Simulation summary

[r2SCAN+rVV10] tetragonal NaSrAg2Te4 (space group I4mm, No. 107): bare Drude plasma energy = 4.54 eV, minimum unscreened ħω_p over polarizations = 0.16 eV, lowest bulk plasmon energy = 2.14 eV, spectral width of the transmission window above the plasmon = 0.00 eV, solar energy absorption of an opaque layer = 50 %
[r²SCAN] tetragonal Y2Pt5Cu2Zn (space group P4/mbm, No. 127): bare Drude plasma energy = 3.41 eV, minimum unscreened ħω_p over polarizations = 2.93 eV, lowest bulk plasmon energy = 12.93 eV, negative of the ratio of the real to the imaginary part of the permittivity at 633 nm = 0.14, solar energy absorption of an opaque layer = 38 %, visible light transmission (VLT) through a 10 nm film = 20 %
[r²SCAN] tetragonal Ba2CaAu2 (space group P4/mbm, No. 127): bare Drude plasma energy = 2.58 eV, minimum unscreened ħω_p over polarizations = 2.49 eV, lowest bulk plasmon energy = 3.11 eV, spectral width of the transmission window above the plasmon = 0.00 eV, negative of the ratio of the real to the imaginary part of the permittivity at 633 nm = 0.85, solar energy absorption of an opaque layer = 37 %
[r²SCAN] Hf2WSi2 (space group P4/mbm): bare Drude plasma energy = 2.64 eV, minimum unscreened ħω_p over polarizations = 2.53 eV, lowest bulk plasmon energy = 19.74 eV, solar energy absorption of an opaque layer = 46 %, visible light transmission (VLT) through a 10 nm film = 24 %, width of the hyperbolic frequency range = 0.00 eV
[r²SCAN] orthorhombic CaLa3Zn3 (space group Cmmm, No. 65): bare Drude plasma energy = 2.16 eV, minimum unscreened ħω_p over polarizations = 1.78 eV, lowest bulk plasmon energy = 11.39 eV, negative of the ratio of the real to the imaginary part of the permittivity at 633 nm = 0.49, solar energy absorption of an opaque layer = 36 %, visible light transmission (VLT) through a 10 nm film = 26 %
[r²SCAN] orthorhombic Sr2Cu5Ga4 (space group Fmmm, No. 69): bare Drude plasma energy = 4.17 eV, minimum unscreened ħω_p over polarizations = 3.40 eV, lowest bulk plasmon energy = 12.39 eV, negative of the ratio of the real to the imaginary part of the permittivity at 633 nm = 0.37, solar energy absorption of an opaque layer = 38 %, visible light transmission (VLT) through a 10 nm film = 28 %
[r²SCAN] CoRh4Pt (space group P4/mmm): bare Drude plasma energy = 6.45 eV, minimum unscreened ħω_p over polarizations = 5.54 eV, lowest bulk plasmon energy = 8.73 eV, negative of the ratio of the real to the imaginary part of the permittivity at 633 nm = 0.89, solar energy absorption of an opaque layer = 19 %, visible light transmission (VLT) through a 10 nm film = 12 %
[r²SCAN] hexagonal ScFe4B (space group P6/mmm, No. 191): bare Drude plasma energy = 3.62 eV, minimum unscreened ħω_p over polarizations = 2.82 eV, lowest bulk plasmon energy = 16.33 eV, negative of the ratio of the real to the imaginary part of the permittivity at 633 nm = 0.09, solar energy absorption of an opaque layer = 40 %, visible light transmission (VLT) through a 10 nm film = 22 %
[r²SCAN] Y3Al4 (space group Immm): bare Drude plasma energy = 3.79 eV, minimum unscreened ħω_p over polarizations = 2.63 eV, lowest bulk plasmon energy = 13.98 eV, negative of the ratio of the real to the imaginary part of the permittivity at 633 nm = 0.03, solar energy absorption of an opaque layer = 46 %, visible light transmission (VLT) through a 10 nm film = 30 %
[r²SCAN] tetragonal La2Cu4ZnGe3 (space group P-4m2, No. 115): bare Drude plasma energy = 4.47 eV, minimum unscreened ħω_p over polarizations = 3.75 eV, lowest bulk plasmon energy = 14.16 eV, negative of the ratio of the real to the imaginary part of the permittivity at 633 nm = 0.05, solar energy absorption of an opaque layer = 43 %, visible light transmission (VLT) through a 10 nm film = 32 %
[r²SCAN] YPd9In2 (space group P4/mmm): bare Drude plasma energy = 4.01 eV, minimum unscreened ħω_p over polarizations = 3.30 eV, solar energy absorption of an opaque layer = 40 %, visible light transmission (VLT) through a 10 nm film = 17 %, width of the hyperbolic frequency range = 0.00 eV, ⟨ε2^inter⟩ (800–2500 nm) = 35
[r²SCAN] Ti3Ni4Al2 (space group P-3m1): bare Drude plasma energy = 2.30 eV, lowest bulk plasmon energy = 16.29 eV, solar energy absorption of an opaque layer = 44 %, visible light transmission (VLT) through a 10 nm film = 22 %, width of the hyperbolic frequency range = 0.00 eV, ⟨ε2^inter⟩ (800–2500 nm) = 41
[r²SCAN] rhombohedral Dy2PtAl6Si4 (space group R-3m, No. 166): bare Drude plasma energy = 4.04 eV, minimum unscreened ħω_p over polarizations = 2.04 eV, lowest bulk plasmon energy = 16.17 eV, solar energy absorption of an opaque layer = 48 %, visible light transmission (VLT) through a 10 nm film = 22 %, width of the hyperbolic frequency range = 0.11 eV
[r2SCAN+rVV10] rhombohedral Y2SnTe (space group R-3m, No. 166): bare Drude plasma energy = 2.22 eV, minimum unscreened ħω_p over polarizations = 2.07 eV, lowest bulk plasmon energy = 14.62 eV, solar energy absorption of an opaque layer = 59 %, visible light transmission (VLT) through a 10 nm film = 38 %, width of the hyperbolic frequency range = 0.00 eV
[r²SCAN] tetragonal Na2Eu2Ti3O10 (space group I4/mmm, No. 139): bare Drude plasma energy = 0.75 eV, minimum unscreened ħω_p over polarizations = 0.05 eV, lowest bulk plasmon energy = 12.56 eV, solar energy absorption of an opaque layer = 86 %, visible light transmission (VLT) through a 10 nm film = 94 %, width of the hyperbolic frequency range = 0.00 eV
[r²SCAN] tetragonal SrAu5Si2Bi (space group P4/mmm, No. 123): bare Drude plasma energy = 4.80 eV, minimum unscreened ħω_p over polarizations = 4.01 eV, lowest bulk plasmon energy = 10.99 eV, solar energy absorption of an opaque layer = 40 %, visible light transmission (VLT) through a 10 nm film = 17 %, width of the hyperbolic frequency range = 0.00 eV
[r²SCAN] monoclinic ScHf3Pd4 (space group Pm, No. 6): bare Drude plasma energy = 3.06 eV, minimum unscreened ħω_p over polarizations = 2.76 eV, lowest bulk plasmon energy = 12.44 eV, negative of the ratio of the real to the imaginary part of the permittivity at 633 nm = 0.05, solar energy absorption of an opaque layer = 44 %, visible light transmission (VLT) through a 10 nm film = 30 %
[r²SCAN] SrPt3Cu2 (space group P6/mmm): bare Drude plasma energy = 3.95 eV, minimum unscreened ħω_p over polarizations = 3.90 eV, negative of the ratio of the real to the imaginary part of the permittivity at 633 nm = 0.25, solar energy absorption of an opaque layer = 40 %, visible light transmission (VLT) through a 10 nm film = 20 %, width of the hyperbolic frequency range = 0.00 eV
[r²SCAN] tetragonal NbV4Fe5 (space group P4/mmm, No. 123): bare Drude plasma energy = 4.31 eV, minimum unscreened ħω_p over polarizations = 2.98 eV, lowest bulk plasmon energy = 16.58 eV, solar energy absorption of an opaque layer = 40 %, visible light transmission (VLT) through a 10 nm film = 24 %, width of the hyperbolic frequency range = 0.00 eV
[r2SCAN+rVV10] La6AsP2Te3 (space group C2/m): bare Drude plasma energy = 3.01 eV, minimum unscreened ħω_p over polarizations = 2.49 eV, lowest bulk plasmon energy = 1.43 eV, spectral width of the transmission window above the plasmon = 0.43 eV, solar energy absorption of an opaque layer = 64 %, visible light transmission (VLT) through a 10 nm film = 63 %
[r²SCAN] cubic PdCu4Ag (space group F-43m, No. 216): bare Drude plasma energy = 6.20 eV, lowest bulk plasmon energy = 7.26 eV, negative of the ratio of the real to the imaginary part of the permittivity at 633 nm = 0.32, solar energy absorption of an opaque layer = 32 %, visible light transmission (VLT) through a 10 nm film = 21 %, ⟨ε2^inter⟩ (800–2500 nm) = 26
[r²SCAN] cubic Sc3MgN (space group Pm-3m, No. 221): bare Drude plasma energy = 1.17 eV, lowest bulk plasmon energy = 12.59 eV, solar energy absorption of an opaque layer = 54 %, visible light transmission (VLT) through a 10 nm film = 33 %, ⟨ε2^inter⟩ (800–2500 nm) = 20
[r2SCAN+rVV10] tetragonal In2SnBi (space group P4/mmm, No. 123): bare Drude plasma energy = 8.42 eV, minimum unscreened ħω_p over polarizations = 8.20 eV, lowest bulk plasmon energy = 11.81 eV, negative of the ratio of the real to the imaginary part of the permittivity at 633 nm = 0.92, solar energy absorption of an opaque layer = 18 %, visible light transmission (VLT) through a 10 nm film = 11 %
[r²SCAN] hexagonal Ba5Al5Sn (space group P-6m2, No. 187): bare Drude plasma energy = 2.26 eV, minimum unscreened ħω_p over polarizations = 2.05 eV, lowest bulk plasmon energy = 10.07 eV, solar energy absorption of an opaque layer = 49 %, visible light transmission (VLT) through a 10 nm film = 28 %, width of the hyperbolic frequency range = 0.00 eV
[r²SCAN] Ho3Rh3Ga8 (space group Immm): bare Drude plasma energy = 3.18 eV, minimum unscreened ħω_p over polarizations = 2.35 eV, lowest bulk plasmon energy = 14.40 eV, solar energy absorption of an opaque layer = 44 %, visible light transmission (VLT) through a 10 nm film = 24 %, width of the hyperbolic frequency range = 0.00 eV
[r2SCAN+rVV10] rhombohedral La2Ga2Te (space group R-3m, No. 166): bare Drude plasma energy = 2.19 eV, minimum unscreened ħω_p over polarizations = 2.06 eV, lowest bulk plasmon energy = 13.74 eV, solar energy absorption of an opaque layer = 55 %, visible light transmission (VLT) through a 10 nm film = 31 %, width of the hyperbolic frequency range = 0.00 eV
[r²SCAN] monoclinic ScZrTi2N4 (space group P2/m, No. 10): bare Drude plasma energy = 6.03 eV, minimum unscreened ħω_p over polarizations = 5.93 eV, lowest bulk plasmon energy = 14.81 eV, negative of the ratio of the real to the imaginary part of the permittivity at 633 nm = 2.3, solar energy absorption of an opaque layer = 30 %, visible light transmission (VLT) through a 10 nm film = 74 %
[r²SCAN] hexagonal Zr6Sn2Si (space group P-62m, No. 189): bare Drude plasma energy = 2.66 eV, minimum unscreened ħω_p over polarizations = 1.63 eV, lowest bulk plasmon energy = 16.36 eV, negative of the ratio of the real to the imaginary part of the permittivity at 633 nm = 0.25, solar energy absorption of an opaque layer = 46 %, visible light transmission (VLT) through a 10 nm film = 35 %
[r²SCAN] orthorhombic BaCuAs2 (space group Cmcm, No. 63): bare Drude plasma energy = 4.72 eV, minimum unscreened ħω_p over polarizations = 1.05 eV, lowest bulk plasmon energy = 12.31 eV, solar energy absorption of an opaque layer = 48 %, visible light transmission (VLT) through a 10 nm film = 46 %, width of the hyperbolic frequency range = 1.05 eV
[r2SCAN+rVV10] monoclinic Y3SnTe2 (space group C2/c, No. 15): bare Drude plasma energy = 3.65 eV, minimum unscreened ħω_p over polarizations = 3.59 eV, lowest bulk plasmon energy = 15.41 eV, solar energy absorption of an opaque layer = 61 %, visible light transmission (VLT) through a 10 nm film = 40 %, width of the hyperbolic frequency range = 0.00 eV
[r²SCAN] tetragonal CaLa2Pd9 (space group P4/mmm, No. 123): bare Drude plasma energy = 4.01 eV, lowest bulk plasmon energy = 0.98 eV, spectral width of the transmission window above the plasmon = 0.00 eV, solar energy absorption of an opaque layer = 53 %, visible light transmission (VLT) through a 10 nm film = 22 %, width of the hyperbolic frequency range = 0.00 eV
[r²SCAN] orthorhombic LaRuRhB2 (space group F222, No. 22): bare Drude plasma energy = 3.16 eV, minimum unscreened ħω_p over polarizations = 2.71 eV, lowest bulk plasmon energy = 13.72 eV, solar energy absorption of an opaque layer = 52 %, visible light transmission (VLT) through a 10 nm film = 22 %, width of the hyperbolic frequency range = 0.00 eV